First-principles data

We ran DFT (r2SCAN) on RuLiF₆ (space group R-3, no. 148) and found that its phonon MFP at 50% of cumulative κ_L at 300 K from the Boltzmann transport equation with r2SCAN is 7.6 nm and its four-phonon scattering rate of heat-carrying phonons normalized to their total rate at 300 K (Boltzmann equation, r2SCAN functional) is 21.0 %.

When C12H17OP (space group P21) is calculated with r2SCAN+rVV10, the mean atoms-in-molecules (AIM) basin volume for C is 10.6 Å^3, the mean atoms-in-molecules (AIM) basin volume for H is 6.6 Å^3, the mean atoms-in-molecules (AIM) basin volume for P is 5.6 Å^3 and the mean atoms-in-molecules (AIM) basin volume for O is 19.6 Å^3.

We ran GFN1-xTB (tight binding) on AlAs (space group P42/mnm) (-2.4% uniaxial strain along [110]) and found that its strain energy per atom is 2.110 meV atom⁻¹ and its axial stress under uniaxial loading (tensile positive) is -1.172 GPa.

When Nb₄TaSr₂O₉ (space group P4/mmm, no. 123) is calculated with DFT (r2SCAN), the unscreened intraband plasma energy is 3.03 eV, the smallest eigenvalue of the unscreened plasma frequency tensor is 0.91 eV, the lowest plasmon energy ħω_pl is 2.52 eV, the interband absorption edge is 0.65 eV, the above-plasmon transparency window width is 0.00 eV and the α_s (opaque sample) is 62 %.

We ran DFT (r2SCAN) on MgPt2Cu (space group I4/mmm) and found that its CIELAB lightness is 79, its a* is 4, its b* (CIELAB color) is 1 and its colour coordinate C* (CIELAB) is 4.

When gallium selenide (space group P-6m2, no. 187) is calculated with r2SCAN+rVV10 and r2SCAN (remark: signs depend on the cell's orientation), the piezoelectric stress constant (e22) is 0.15 C/m2.

When tin telluride (space group P6₃/mmc, no. 194) (starting model isostructural with NiAs) is calculated with DFT (LDA), the R at 589 nm is 65.91 %, the 589 nm refractive index is 4.482, the imaginary refractive index (589 nm) is 4.748, the 193 nm refractive index is 0.506 and the imaginary refractive index (193 nm) is 1.861. Experiment gives SnTe (Fm-3m) a refractive index of 6.5 (at 1000 nm, 298 K).

When a niobium atom occupying a hafnium lattice site in hafnium disulfide (space group R-3m, no. 166) (under the most favorable growth conditions for the defect) is calculated with r2SCAN+rVV10 with HSE06 band edges, the formation energy at the VBM for charge state +1 is -0.29 eV, the formation energy at the VBM for charge state 0 is 0.76 eV, the formation energy at the VBM for charge state -1 is 2.36 eV and the formation energy at the VBM for charge state -2 is 4.28 eV.

We ran an estimate of Ce³⁺'s light (r2SCAN+U ΔSCF and a learned potential's force constants, scaled to measurement) on STAS (TaAl₃Sr₃Si₂O₁₄) and found that its predicted energy of the 5d–4f luminescence of Ce³⁺ is 3.44 eV.

We ran r2SCAN+rVV10 on Cs2ReBrCl5 (space group I4mm) and found that its basal-plane hole effective mass is 2.5 m0.

When In₂BP₃O₁₂ (space group P6₃/m, no. 176) is calculated with DFT (r2SCAN), the dν/dP of the highest-wavenumber mode is 7.7 cm-1/GPa, the Grüneisen parameter γ_i of the highest-wavenumber mode is 0.37, the minimum mode Grüneisen parameter for frequencies at or above 50 cm-1 is -1.6 and the bulk modulus is 67 GPa.

We ran DFT (r2SCAN) on the (01-15) Y₄As₃ surface (space group R-3m, no. 166) and found that its workfunction is 3.21 eV.

We ran WC on SnAg₂Cu₃ (space group Amm2, no. 38) (+3.6% [100] uniaxial strain, lateral dimensions fixed) and found that its density of states within about 0.2 eV of the Fermi energy is 0.302 states/eV per atom.

When holes in CdZnSe2 (space group R3m) is calculated with HSE06 with spin–orbit coupling, the maximum PF/τ at 300 K with a Seebeck coefficient of at least 100 μV/K in magnitude is 5.3 ×10¹⁰ W/(m K² s).

When SnAlZr₄ (space group I422, no. 97) is calculated with SCAN, the density of states within about 0.2 eV of the Fermi energy is 0.726 states/eV per atom.

We ran DFT (r2SCAN) on Al₈Ga₂Pd₃ (space group Cmmm, no. 65) and found that its unscreened intraband plasma energy is 4.14 eV, its smallest eigenvalue of the unscreened plasma frequency tensor is 3.71 eV, its lowest plasmon energy ħω_pl is 15.60 eV, its α_s (opaque sample) is 37 %, its light transmittance τ_v of a 10 nm layer is 12 % and its spectral extent of optical hyperbolicity is 0.00 eV.

When CaMg2CrN4 (space group Pmn21) is calculated with DFT (r2SCAN), the energy above the convex hull is 24 meV atom⁻¹, the crystal binding energy relative to isolated atoms is 4.47 eV/atom and the volumetric mass density is 3.13 g/cm3.

We ran hybrid DFT (HSE06) on a magnesium atom occupying a silicon lattice site complexed with a magnesium atom occupying a silicon lattice site in beta-silicon nitride (remark: the host may rearrange around Mg_Si–Mg_Si(+1); a lower state of Mg_Si–Mg_Si(+1) may be missing) and found that its total magnetization for charge state q = +1 is 3 μB.

We ran DFT (r2SCAN) on Ga₂Ni₄Sc₃ (space group C2/m, no. 12) and found that its density of electronic states at ε_F is 0.59 per eV per atom.

When La₃SbN₂ (space group C2/m, no. 12) is calculated with DFT (r2SCAN), the volumetric mass density is 6.48 g/cm3, the E_compound − E_competing phases is 299 meV atom⁻¹, the crystal binding energy relative to isolated atoms is 5.26 eV/atom and the electronic DOS g(E_F) is 0.51 per eV per atom.

When NiTa₂Ge (space group P-1, no. 2) is calculated with DFT (r2SCAN), the shear elastic modulus is 88.5 GPa, the Young's modulus (Y) is 233 GPa, the Poisson coefficient is 0.32, the volumetric mass density is 13.5 g/cm3, the bulk modulus is 213 GPa and the A^U is 0.84.

When a configurationally random alloy of MgGe₀.₇₅Si₀.₂₅As₂ (space group I-42d, no. 122) is calculated with DFT (r2SCAN), the enthalpy of mixing is 0.4 meV atom⁻¹, the mixing enthalpy interaction parameter is 0.009 eV per shared site, the volumetric mass density is 4.02 g/cm3 and the excess volume relative to Vegard's law is 0.0 %.

When AgCo₂Ru (space group P3m1, no. 156) (under 9 GPa) is calculated with DFT (PBEsol), the min. optical phonon freq. at Γ (imag. as negative) is 75.59 cm^-1.

We ran r2SCAN+rVV10 with HSE06 band edges on CaTiO₃(010) [Pnma] covered by KF(100) [Fm-3m] and found that its hole barrier from KF into CaTiO₃ is -2.81 eV and its electron barrier from CaTiO₃ into KF is 1.66 eV.